When RbSrBr3 [R-3] is calculated with r2SCAN+rVV10, the me* in the ab plane is 0.40 m_0 and the electron effective mass me* along the c direction is 0.41 m_0.
We ran r2SCAN+rVV10 on Na2PaNp2Se6 [C2/m] and found that its me* along b is 1.4 m_0, its electron effective mass at 15° from [101̄] is 1.5 m_0 and its electron effective mass at 14° from [101] is 1.5 m_0.
We ran r2SCAN on RbTlCdF₄ [I4mm] and found that its me* in the ab plane is 0.65 m_0 and its electron effective mass me* along the c direction is 0.51 m_0.
We ran r2SCAN on Na₂TlAlO₄ [I4̄] and found that its me* in the ab plane is 0.47 m_0 and its electron effective mass me* along the c direction is 0.42 m_0.
When Sr₂PaScBi₄ [P2/m] is calculated with r2SCAN+rVV10, the electron effective mass at 4° from [101] is 0.88 m_0, the me* along b is 0.95 m_0 and the electron effective mass at 7° from [101̄] is 3.6 m_0.
We ran r2SCAN on RbNbWO6 [Imma] and found that its me* along a is 0.67 m_0, its electron effective mass me* along the c direction is 1.3 m_0 and its me* along b is 1.6 m_0.
When Ga₂SbP [I4̄2d] is calculated with r2SCAN, the me* in the ab plane is 0.17 m_0 and the electron effective mass me* along the c direction is 0.18 m_0.
We ran r2SCAN+rVV10 on RbBeBr₃ [C2/m] and found that its electron mass in a direction 19° away from the perpendicular to the b–c plane is 0.34 m_0 and its conduction-band effective mass normal to that direction is 0.35 m_0.
When C₁₇H₁₂Mn₂O₅ [Pmn2₁] is calculated with r2SCAN+rVV10, the me* along b is 6.2 m_0 and the electron effective mass me* along the c direction is 43 m_0.
When Ra₂ZnP₂ [Ibam] is calculated with r2SCAN+rVV10, the electron effective mass me* along the c direction is 0.28 m_0, the me* along b is 0.74 m_0 and the me* along a is 0.77 m_0.
When LiTlZnF₄ [P2₁/m] is calculated with r2SCAN, the electron effective mass at 3° from [101] is 0.61 m_0, the me* along b is 0.64 m_0 and the electron effective mass at 19° from [101̄] is 0.91 m_0.
When K₂SiTe₃O₁₂ [R3̄m] is calculated with r2SCAN, the me* in the ab plane is 0.37 m_0 and the electron effective mass me* along the c direction is 0.31 m_0.
We ran r2SCAN+U on SmCrTeO6 [P-31c] and found that its me* in the ab plane is 0.88 m_0 and its electron effective mass me* along the c direction is 1.1 m_0.
When PbYbBr4 [P2/m] is calculated with r2SCAN+rVV10, the me* along b is 0.47 m_0, the electron effective mass me* along the c direction is 0.78 m_0 and the me* along a is 7.2 m_0.
We ran r2SCAN+U on CaFeV(P2O7)2 [P1] and found that its me* along a is 41 m_0.
When K₂Al₂O(PO₄)₂ [P1̄] is calculated with r2SCAN, the electron effective mass at 7° from the b axis is 0.50 m_0 and the conduction-band effective mass normal to that direction is 0.53 m_0.
When aluminum monosulfide (AlS) [C2/m] is calculated with r2SCAN+rVV10, the me* along b is 0.45 m_0, the effective electron mass at 10° to the a direction is 0.55 m_0 and the effective mass of electrons at an angle of 10° to the normal of the ab plane is 1.1 m_0.
When K₂CdZnAs₂ [Ibam] is calculated with r2SCAN+rVV10, the electron effective mass me* along the c direction is 0.16 m_0, the me* along a is 0.16 m_0 and the me* along b is 3.0 m_0.
We ran r2SCAN+rVV10 on CsCeTeCl₂ [Cmcm] and found that its me* along a is 0.39 m_0 and its electron effective mass me* along the c direction is 0.40 m_0.
We ran r2SCAN+rVV10 on C₂₄H₂₄BN [I4̄2m] and found that its me* in the ab plane is 3.4 m_0 and its electron effective mass me* along the c direction is 2.8 m_0.
When La₂YSbO₇ [Imma] is calculated with r2SCAN, the electron effective mass me* along the c direction is 0.52 m_0, the me* along b is 0.56 m_0 and the me* along a is 0.63 m_0.
When Na2CdUBr8 [P2/m] is calculated with r2SCAN+U, the electron effective mass along [101] is 9.4 m_0, the me* along b is 15 m_0 and the electron effective mass along [101̄] is 34 m_0.
When NaFeGaH₆ [P312] is calculated with r2SCAN, the me* in the ab plane is 0.99 m_0 and the electron effective mass me* along the c direction is 1.2 m_0.
When Ba3(CO3)Cl4 [Pnma] is calculated with r2SCAN, the me* along b is 1.0 m_0, the electron effective mass me* along the c direction is 1.1 m_0 and the me* along a is 2.7 m_0.
We ran r2SCAN+rVV10 on C₁₂H₂₀N₁₂Na₂NiO₁₈ [P1̄] and found that its me* along a is 17 m_0.
When SrGa₂Cl₈ [P2/c] is calculated with r2SCAN+rVV10, the electron effective mass me* along the c direction is 0.45 m_0, the me* along b is 0.52 m_0 and the electron effective mass perpendicular to the bc plane is 1.2 m_0.
When Cs₃HS₂O₈ [C2/m] is calculated with r2SCAN, the electron effective mass at 17° from [101̄] is 0.43 m_0 and the conduction-band effective mass normal to that direction is 0.52 m_0.
When ZnV₃O(PO₄)₃ [P2₁] is calculated with r2SCAN+U, the me* along b is 2.5 m_0.
We ran r2SCAN+U on Sr₃VSi₂O₈ [P3̄m1] and found that its me* in the ab plane is 0.44 m_0 and its electron effective mass me* along the c direction is 0.51 m_0.
When C₁₀H₈Cl₂MnN₂ [Pban] is calculated with r2SCAN+rVV10, the electron effective mass me* along the c direction is 1.9 m_0 and the me* along a is 4.2 m_0.
We ran r2SCAN+rVV10 on RbIn₄Br₅ [I4/m] and found that its me* in the ab plane is 0.56 m_0 and its electron effective mass me* along the c direction is 0.31 m_0.
When KCrV₂O₇ [P2/c] is calculated with r2SCAN+U, the me* along b is 4.4 m_0 and the electron effective mass me* along the c direction is 5.1 m_0.